Calculated properties

MACE-MPA-0 (machine-learned potential) predicts that ScZnInO4 in R3m has a unit cell volume (hexagonal axes, 21 atoms) of 277.4 Å³.